DFT results

CsTa3Te3 [P21/m, #11] / r2SCAN+rVV10 / total moment μ_tot 0.00 μB per formula unit
TlPrHgTe3 [Cmcm, #63] / r2SCAN+rVV10 (remark: 4f moments left out) / total magnetic moment per formula unit 0.00 μB
TaMoTe4 [Pmn21, #31] / r2SCAN+rVV10 / magnetic moment 0.00 μB/formula unit
TiNb2B4 [Immm, #71] / r²SCAN / total spin moment 0.00 μB/formula unit
SrInGaO4 [P2/c, #13] / r²SCAN / magnetic moment 0.00 μB per formula unit
Mn5SiO12 [Cmmm] / r2SCAN+U / magnetic moment per formula unit 3.00 μB
Ba15YZr4Ti12O48 [Cm, #8] / r²SCAN (remark: the magnetic order is undecided) / net moment m per formula unit 1.00 Bohr magnetons
CuCrO2 [Cmcm] / PBEsol+U / net magnetic moment 0.00 μB per formula unit
CoPt2Ni [Pmmm, #47] / GGA-PBE / magnetic moment 3.45 μB/formula unit
NaFeZr2O6 [Amm2, #38] / GGA-PBEsol (remark: not the ground state) / net magnetic moment 5.0 μB/formula unit
Mn2IrCo2PdGa2 [P-4m2, #115] / r²SCAN (remark: another spin order may be lower) / total magnetic moment 9.55 μB/formula unit
Eu9MgB20O41S2 [P63/m, #176] / RPBE (remark: it relaxed far from the starting structure) / total spin moment per formula unit 57.00 μB